Computed values

Q: What does r²SCAN+rVV10 give for Ni₂FeTe₆ [C2/m, #12]?
A: The volume is 23 Å³/atom.

Task: estimate the DFT (r2SCAN) result for LaCr₂C₂ [Fddd, #70].
Answer: colour CIELAB (L*) 73, colour CIELAB (a*) 4, colour CIELAB (b*) 6 and colour CIELAB (C*) 7

Task: estimate the r²SCAN+U result for Li₂MnCl₆ [P2₁/c, #14].
Answer: magnetic moment 0.3 μB/atom

Task: estimate the DFT (r2SCAN) result for Y₂Ni₂Al [Cmmm, #65].
Answer: volume 19 Å³/atom

Q: What does MVS give for Ni₄SnBiSb₂ [Pmm2, #25] ((1,1) superlattice)?
A: The density of states within about 0.4 eV of the Fermi level is 0.498 states/eV per atom.

Task: estimate the DFT (r2SCAN) result for Y₄PtAsS₂ [P2/m, #10].
Answer: formation energy -1.9 eV/atom

Q: What does DFT (r2SCAN) give for YIrSn₃ [I4mm, #107]?
A: The electrons per atom (filled shells, Sn 5p) is 2.7 and the band centre from the Fermi level (filled shells, Sn 5p) is -3.70 eV.

Task: estimate the r²SCAN shifted to the HSE06 gap result for YTaCo2Sb2 [Pmn21].
Answer: refractive index at 589 nm (along a) 5.66, refractive index at 589 nm (along b) 5.52 and refractive index at 589 nm (along c) 5.64

Q: What does DFT (r2SCAN) give for a (0001) slab of CsW₃Br₃Cl₄ [R3, #146]?
A: The surface energy is 0.1 J/m2.

Q: What does hybrid DFT (HSE06) give for Cl on O's site in β-B2O3 [Cmc21] (site 4a at 0 0.25 0.93) (remark: further charges may be stable)?
A: The transition level above valence band (+1/-1) is 6.20 eV and the transition level below conduction band (+1/-1) is 4.44 eV.

Task: estimate the DFT (r2SCAN) result for BaGaAlO₄ [C2, #5].
Answer: elastic constant (C11) 123 GPa, elastic constant (C12) 63.9 GPa, elastic constant (C13) 49.7 GPa, elastic constant (C22) 118 GPa, elastic constant (C23) 49.8 GPa and elastic constant (C33) 138 GPa

Task: estimate the DFT (r2SCAN) result for TiMo₃N₄ [Pm3̄m, #221].
Answer: share of sunlight that a flat surface absorbs 26 %, transmittance of daylight through a film 10 nm thick 24 %, plasmonic quality −ε1/ε2 at 633 nm 1.13, reflectance at 633 nm 77 %, mean ε2 of the transitions between bands from 800 to 2500 nm 53.5 and mean absorption of a small sphere in water from 700 to 1350 nm 2.49 μm² per μm³

Q: What does OFR2 give for a neutral V(Hf) center in Hf₂TaPt₉ [P4/mmm, #123] (periodic cell with 24 atoms)?
A: The density of states within about 0.4 eV of the Fermi level is 0.403 states/eV per atom.

Q: What does hybrid DFT (HSE06) give for conduction electrons in Er₂O₂Se (erbium oxyselenide) [P3̄m1, #164]?
A: The Seebeck coefficient at 600 K (doping 1e+18 per cm³) is -598 μV/K, the Seebeck coefficient at 600 K (doping 1e+19 per cm³) is -400 μV/K, the Seebeck coefficient at 600 K (doping 1e+20 per cm³) is -211 μV/K and the Seebeck coefficient at 600 K (doping 1e+21 per cm³) is -70 μV/K.

Task: estimate the SevenNet-0 (machine-learned potential) result for a (010) slab of Ca₂Cu₂Ga [C2/c, #15] (5.6 Å slab).
Answer: surface energy 0.6 J/m2

Q: What does DFT (r2SCAN) give for Bi₃SbO₇ [P1̄, #2]?
A: The depth of the self-trapped electron's level is 1.20 eV, the electron self-trapping energy is 0.17 eV and the depth of the level of an electron self-trapped on Bi is 0.00 eV.

Q: What does DFT (r2SCAN) give for CoRuGa₂ [P4/mmm, #123]?
A: The field gradient Vzz (Co) is 0.42 ×10²¹ V/m², the field gradient's asymmetry (Co) is 0.63, the quadrupole coupling size (Co) is 4.25 MHz, the highest NQR line (Co) is 0.872 MHz, the field gradient Vzz (Ru) is -0.87 ×10²¹ V/m² and the field gradient's asymmetry (Ru) is 0.47.

Task: estimate the r²SCAN+rVV10 result for C₁₆H₂₈N₁₀NiO₁₀ [P1̄, #2].
Answer: magnetic moment 0.0 μB/atom

Task: estimate the DFT (r2SCAN) result for a (101̄3) slab of GdPt₂Sn [P6₃/mmc, #194].
Answer: work function 3.8 eV

Task: estimate the r²SCAN+U shifted to the HSE06 gap result for Ba₄FeTa₁₀O₃₀ [Imm2, #44].
Answer: refractive index at long wavelengths 2.16, electronic permittivity 4.68, refractive index at 589 nm 2.24, birefringence at long wavelengths 0.053, birefringence at 589 nm 0.064 and onset of direct absorption at 1 per μm 3.99 eV

Q: What does the RPA on formation and cohesion (on r²SCAN's orbitals) give for K₂AsS₃ [C2/m, #12] (remark: from grey As)?
A: The formation energy by the RPA is -0.96 eV per atom.

Q: What does r²SCAN+rVV10 give for BaSr2AgCl8 [P-1]?
A: The electron effective mass is 32.00 m_e.

Q: What does r²SCAN+U give for Sr₄CrTa₃O₁₂ [Im3̄m, #229] (remark: metallic, and in good metals electrons carry most of the heat)?
A: The bulk over shear modulus is 1.92, the longitudinal sound speed is 6.59 km/s, the transverse sound speed is 3.65 km/s, the mean sound speed is 4.07 km/s, the Debye temperature is 518 K and the minimum lattice thermal conductivity is 1.4 W/(m K).

Q: What does DFT (r2SCAN) give for ThNiSi [I4₁md, #109]?
A: The plasma energy is 3.1 eV, the root mean square Fermi speed is 0.30 ×10⁶ m/s, the states of both spins at Fermi level is 0.79 per eV per atom, the electron phonon coupling lambda is 0.61, the transport electron phonon coupling is 0.62 and the phonon energy below which half of the transport coupling lies is 11 meV.